With r2SCAN, we obtain for HfTi2AgN (space group No. 123) a magnetic moment per formula unit of 0.00 μB. Calculations on Ra4GaTe5 (space group No. 12) with r2SCAN yield a magnetic moment per formula unit of 0.00 μB. With r2SCAN+rVV10, we obtain for Bi2O3 (space group No. 92) a total magnetic moment per formula unit of 0.00 μB. Calculations on Ge2SiS6 (space group P42/m) with r2SCAN+rVV10 yield a net moment per formula unit of 0.00 μB. With PBEsol, we obtain for BaRhSeO6 (space group No. 149) (remark: another spin order may be lower) a total spin moment per formula unit of 1.00 μB. With LDA, we obtain for SrVCoP2 (space group No. 119) a net magnetic moment of 0.30 μB per formula unit. Calculations on Rb3SeS4 (space group No. 5) with r2SCAN+rVV10 yield a magnetic moment of 0.00 μB/formula unit. With r2SCAN, we obtain for Sc3Ti3FeBiSb (space group No. 190) (remark: another spin order may be lower) a total magnetic moment of 3.02 μB per formula unit. Calculations on Li2Zr2O3 (space group R-3m) with r2SCAN yield a total magnetic moment of 0.00 μB per formula unit. With r2SCAN, we obtain for Ra3AlO5 (space group No. 140) a magnetic moment of 1.00 μB per formula unit. With r2SCAN, we obtain for Ba3YHf2O9 (space group P-3m1) a total spin moment per formula unit of 1.00 μB. With r2SCAN, we obtain for VWNiPt3 (space group Pmm2) a total magnetic moment per formula unit of 0.00 μB. Calculations on Mn3Sn (space group No. 194) with LDA (remark: other calculations of this phase find no net moment) yield a total magnetic moment of 5.25 μB per formula unit. Calculations on Rb2Al2Si3O10 (space group No. 43) with r2SCAN yield a net magnetic moment of 0.00 μB/formula unit. With r2SCAN, we obtain for Rh3CoGa2 (space group No. 10) (remark: another spin order may be lower) a net magnetisation per formula unit of 2.95 μ_B. With r2SCAN, we obtain for CsSr4YAs4 (space group Pmn21) a total magnetic moment of 0.00 μB per formula unit. Calculations on Na4CaBi2 (space group R-3m) with HSE06+D3 yield a magnetic moment of 0.00 μB/formula unit. With r2SCAN+rVV10, we obtain for K2ZnSiSe4 (space group I-4) a net magnetic moment of 0.00 μB/formula unit. Calculations on YFe2I8 (space group No. 12) with r2SCAN+U+rVV10 yield a total spin moment of 0.00 μB per formula unit. Calculations on K2HoF5 (space group No. 62) with r2SCAN+rVV10 (remark: 4f moments left out) yield a magnetic moment of 0.00 μB per formula unit. With r2SCAN, we obtain for Sc7GaN7 (space group No. 63) a magnetic moment per formula unit of 0.00 μB. With r2SCANh, we obtain for Ba2Bi2O2Te3 (space group No. 12) a magnetic moment of 0.00 μB per formula unit. Calculations on BaMg3O4 (space group No. 11) with r2SCAN yield a magnetic moment per formula unit of 0.00 μB. Calculations on Mg2CrPO6 (space group Cmcm) with PBE+U yield a net magnetisation per formula unit of 0.00 μ_B.